Calculated properties

Crystal	Space group	Theory	Result
rhombohedral Li3MgPd2Si2	R3m	r2SCAN	width of the transparency window above the lowest plasmon 0.00 eV; hyperbolic bandwidth 0.00 eV; CIE 1976 a,b chroma 75; L* 88; colour coordinate a* -5; b* 74
trigonal LiHfSe2	P-3m1	r2SCAN+rVV10	width of the transparency window above the lowest plasmon 0.39 eV; hyperbolic bandwidth 1.00 eV; CIE 1976 a,b chroma 19; L* 54; colour coordinate a* -11; b* -15
orthorhombic Na4In2H	Cmmm	r2SCAN+rVV10	width of the transparency window above the lowest plasmon 0.00 eV; hyperbolic bandwidth 0.00 eV; CIE 1976 a,b chroma 9; L* 69; colour coordinate a* -4; b* -8
LiMgPd2Sb2	I-42d	r2SCAN	width of the transparency window above the lowest plasmon 0.00 eV; hyperbolic bandwidth 0.00 eV; CIE 1976 a,b chroma 71; L* 87; colour coordinate a* -2; b* 71
trigonal Li2TaN2	P-3m1	r2SCAN+rVV10	width of the transparency window above the lowest plasmon 0.49 eV; hyperbolic bandwidth 1.59 eV; CIE 1976 a,b chroma 44; L* 52; colour coordinate a* 44; b* -4
cubic Ba4PdHg3	Im-3m	r2SCAN+rVV10	width of the transparency window above the lowest plasmon 0.00 eV; hyperbolic bandwidth 0.00 eV; CIE 1976 a,b chroma 6; L* 74; colour coordinate a* -1; b* -6
rhombohedral MgScS2	R-3m	r2SCAN	width of the transparency window above the lowest plasmon 0.00 eV; hyperbolic bandwidth 0.64 eV; CIE 1976 a,b chroma 14; L* 39; colour coordinate a* 11; b* -8
hexagonal BaAu2	P6/mmm	r2SCAN	width of the transparency window above the lowest plasmon 0.00 eV; hyperbolic bandwidth 0.00 eV; smallest principal plasma frequency ħω_p 3.20 eV
tetragonal Na4RhH4	I4/m	r2SCAN+rVV10	width of the transparency window above the lowest plasmon 1.75 eV; hyperbolic bandwidth 1.06 eV; CIE 1976 a,b chroma 15; L* 65; colour coordinate a* -4; b* 14
orthorhombic SrCu3O4	Pmmm	r2SCAN	width of the transparency window above the lowest plasmon 0.01 eV; hyperbolic bandwidth 2.52 eV; CIE 1976 a,b chroma 7; L* 65; colour coordinate a* 1; b* 7
tetragonal KCu2S2	I4/mmm	r2SCAN	width of the transparency window above the lowest plasmon 0.47 eV; hyperbolic bandwidth 0.08 eV; CIE 1976 a,b chroma 35; L* 54; colour coordinate a* -20; b* 29
TiSBr	Pmmn	r2SCAN	width of the transparency window above the lowest plasmon 0.00 eV; hyperbolic bandwidth 1.31 eV; CIE 1976 a,b chroma 7; L* 62; colour coordinate a* -6; b* 4